First-principles data

Cd6SeS3Te2 (space group C2) by DFT-PBEsol → cell volume V 676.4 Å³, number of atoms in the cell 24
ZrV₂O₆ (space group No. 8) by DFT-r2SCAN → cell volume V 202.9 Å³, number of atoms in the cell 18
Ta2RuCo3Ni2 (space group Cmmm) by MACE-MPA-0 (machine-learned potential) → cell volume V 204.3 Å³, number of atoms in the cell 16
(ClO2)RuF6 (space group P2/c) by r²SCAN+rVV10 → cell volume V (20 atoms) 272.0 Å³, volume per atom 13.60 Å³
Na4PdSe3 (space group Immm) by optB86b-vdW → cell volume V 365.4 Å³, number of atoms in the cell 16, volume per atom 22.84 Å³
Lu₄Ir₂AgAuC₂ (space group No. 139) by vdW-DF2 → cell volume V (20 atoms) 393.1 Å³
MnCoZn2 (space group P4/mmm) by DFT-r2SCAN → cell volume V (Z = 1) 51.29 Å³, volume per atom 12.82 Å³
ScBSb₂ (space group No. 156) by MACE-MPA-0 (machine-learned potential) (remark: doubtful: it relaxed to a cell whose proportions differ from the given one's by over 8%) → cell volume V (4 atoms) 94.09 Å³